Computed values

We ran r²SCAN on F6GaTl (R-3) and found that its electron effective mass is 0.57 m_e. We ran r²SCAN on CdRhTeO6 (P-31c) and found that its electron effective mass is 6.10 m_e. We ran PBEsol on AlInV2O8 (C2/m) (remark: doubtful) and found that its electron effective mass is 4.42 m_e. When S3SrTh (Pnma) is calculated with r2SCAN+rVV10, the electron effective mass is 1.20 m_e.